crystal; symmetry; system; observed; functional; remark; theoretical VBM–CBM gap [eV]
Pb3SnSe4; R-3m; -1% biaxial strain in the (0001) plane; -; mBJ; -; 0.51
TaSmNaKO5; P4/nmm; -; -; GW (G0W0@r²SCAN); 4f levels left out; 5.85
PaYGe2O8; I-4m2; -; -; hybrid DFT (HSE06); -; 5.01
CsPo; Pbam; -; -; DFT (r2SCAN); -; 0.98
RbLi6B2O6F; Pnma; -; -; DD-RSH-CAM with spin-orbit coupling; -; 9.24
CuCs3FrBr3; Amm2; -; -; hybrid DFT (HSE06); -; 2.65
CuSrAs; -; (11-20) slab, roughly 8 angstroms thick, using the ordered phase's crystallographic axes, outermost arsenic atoms replaced by antimony; -; hybrid DFT (HSE06); -; 0.21
BiSnCu2Au2; Cmmm; -; -; v2-sregTM; -; 0.00
V2Mn; I41/amd; -; -; DFT (r2SCAN); doubtful; 0.00
RhIr3 (100) surface; I4/mmm; slab thickness = 9.5 Å; -; hybrid DFT (HSE06); -; 0.00
ordered Sn0.5Si0.5O2; I-4; under uniaxial strain of -3.6% in the [100] direction, other dimensions fixed; -; DFT (LDA); -; 3.28
ZnTiTa2O8; P2; -; -; DFT (r2SCAN); -; 3.24
C12H12Cl2N2O3; P-1; -; -; r²SCAN+rVV10; -; 2.36
TaZr2Se6; R-3; atomically thin sheet, 2-layer stack; -; HSE06+D3(BJ); -; 0.00
CrBiK2Se4; P2/m; -; -; r²SCAN+rVV10; -; 0.93
Mn3W3Si2; R32; -; -; PBEsol+SOC; -; 0.00
In6K; Pm-3m; -; -; hybrid DFT (HSE06); -; 0.00
CS2; P42/mnm; -; -; GW (G0W0@r²SCAN); -; 5.50
Gd2(CN2)3; R-3c; -; -; hybrid DFT (HSE06); -; 5.24
ordered In0.75Ga0.25Se; R3m; under biaxial strain of -1.5% in the (0001) plane; -; HISS; -; 1.79
Al2NP; Pmn21; 12 GPa; -; PBEsol+D3; -; 0.00
In3Sc2YN6; P3m1; -; -; hybrid DFT (HSE06); -; 2.22
In2CaSrBaSb4; Cm; superlattice period 1 + 1; -; TPSS; -; 0.00
ZrAl2Y2Ba5O13; P63/mmc; -; -; DFT (r2SCAN); -; 2.98
AlCoGd3S7; P63; -; -; hybrid DFT (HSE06); -; 2.28
InTi5; P-62m; -; -; hybrid DFT (HSE06); -; 0.00
Cr2NiCuO8; C2/m; -; -; r²SCAN+U; -; 1.34
Sn3Si3P8; Pm; -; -; DFT (r2SCAN); -; 0.00
AuCsS; Cmcm; -; -; GW (G0W0@r²SCAN); -; 3.08
NaCl-type barium oxide; -; start: r²SCAN; band gap 3.8 eV (cubic, 300 K); GW (G0W0@r²SCAN); -; 3.85
2H-TaS2; P63/mmc; +1.5% uniaxial strain along [11-20]; -; HSE06+D3(BJ); -; 0.00
Ba4RhAsBrCl; P2/m; -; -; PBEsol0; -; 1.89